r2SCAN meta-GGA gives monoclinic Rh₃Ru₃Ge₈ [C2] a unit cell volume of 441.3 Å³ and a number of atoms in the cell of 28.
r2SCAN meta-GGA predicts that rhombohedral KCsGe₂I₆ [R3m] has a unit cell volume (hexagonal axes) of 1335 Å³ and a number of formula units Z of 3.
r2SCAN meta-GGA gives rhombohedral Ga₂V₅Ti [R3m] a unit cell volume (hexagonal axes, 24 atoms) of 344.6 Å³.
DFT (PBE) gives tetragonal NbTaSe₅ [I4mm] a unit cell volume of 562.0 Å³ and a number of atoms in the cell of 14.
SevenNet-0 (machine-learned potential) gives orthorhombic Zr₂LaNaO₆ [Pmm2] a unit cell volume of 146.3 Å³, a number of atoms in the cell of 10 and a volume per atom of 14.63 Å³.
r2SCAN meta-GGA predicts that GaAlP2 [P3m1] has a unit cell volume of 81.70 Å³ and a number of formula units Z of 1.
DFT (PBEsol) predicts that TaNbN [Cm] has a unit cell volume (Z = 6) of 236.3 Å³.
r2SCAN meta-GGA predicts that monoclinic ZnSiPAs [Cc] has a unit cell volume (Z = 4) of 322.1 Å³.
r²SCANh predicts that trigonal Mg₃Ac₂P₄ [P3m1] has a unit cell volume (9 atoms) of 234.5 Å³.
HSE06 hybrid DFT gives Cd3MgS2Te2 [R3m] a unit cell volume (hexagonal axes) of 711.5 Å³ and a number of formula units Z of 3.
r²SCANh predicts that chalcopyrite ZnGeSb2 [I-42d] has a unit cell volume of 452.6 Å³ and a number of formula units Z of 4.
DFT-LDA predicts that tetragonal Sn₂CuAg [P4mm] has a unit cell volume (4 atoms) of 77.42 Å³ and a volume per atom of 19.36 Å³.
DFT (PBEsol) gives orthorhombic Nb₃TaCN₃ [Pmm2] a unit cell volume (Z = 1) of 86.29 Å³ and a volume per atom of 10.79 Å³.
HSE06 hybrid DFT predicts that orthorhombic Zn₃Ru₆TaZr₂ [Cmmm] has a unit cell volume (24 atoms) of 359.8 Å³.
HSE06 hybrid DFT predicts that hexagonal AgLa₃SiSe₇ [P6₃] has a unit cell volume (24 atoms) of 623.5 Å³.
r²SCAN+rVV10 gives cubic Li₃SbSe₃ [P2₁3] a unit cell volume of 594.7 Å³, a number of formula units Z of 4 and a volume per atom of 21.24 Å³.